With r2SCAN, we obtain for Zr4PSe5 (space group C2/m) a plasma frequency of 2.69 eV, a √⟨v_F²⟩ of 4.19 ×10⁵ m/s, a ρλ of 31.4 ×10⁻¹⁶ Ω m², a minimum unscreened plasma frequency of 1.49 eV, a maximum plasma energy ħω_p of 3.58 eV and a ρλ product along the best axis of 19.4 ×10⁻¹⁶ Ω m².
With r2SCAN, we obtain for Pt3Zr7 (space group P6_3mc, hexagonal) a plasma frequency of 1.45 eV, a √⟨v_F²⟩ of 1.19 ×10⁵ m/s, a ρλ of 31.4 ×10⁻¹⁶ Ω m², a minimum unscreened plasma frequency of 1.37 eV, a maximum plasma energy ħω_p of 1.59 eV and a ρλ product along the best axis of 28.1 ×10⁻¹⁶ Ω m².
Calculations on IrRh3Sr8O16 (space group I-4, tetragonal) with r2SCAN yield a plasma frequency of 1.60 eV, a √⟨v_F²⟩ of 1.95 ×10⁵ m/s, a ρλ of 42.5 ×10⁻¹⁶ Ω m², a minimum unscreened plasma frequency of 0.12 eV, a maximum plasma energy ħω_p of 1.95 eV and a ρλ product along the best axis of 28.4 ×10⁻¹⁶ Ω m².
Calculations on Cs3PbBi2 (space group Ibam) with r2SCAN+rVV10 yield a plasma frequency of 1.58 eV, a √⟨v_F²⟩ of 3.27 ×10⁵ m/s, a ρλ of 66.8 ×10⁻¹⁶ Ω m², a minimum unscreened plasma frequency of 0.57 eV, a maximum plasma energy ħω_p of 2.42 eV and a ρλ product along the best axis of 30.0 ×10⁻¹⁶ Ω m².